Calculated properties

## Nb8Au (I4/mmm)
PBEsol results
unit cell volume: 314.4 Å³
number of formula units Z: 2
volume per atom: 17.47 Å³

## C54 titanium disilicide (Fddd, no. 70)
PET-MAD-S 1.6 (machine-learned potential) results
unit cell volume: 332.4 Å³
number of atoms in the cell: 24
volume per atom: 13.85 Å³

## Ag2Cu2TiTe4 (I-42m, no. 121)
PBEsol results
unit cell volume: 458.2 Å³
number of formula units Z: 2

## Hf3TiS2Se6 (C2/m, no. 12)
rVV10 results
unit cell volume (24 atoms): 584.6 Å³
volume per atom: 24.36 Å³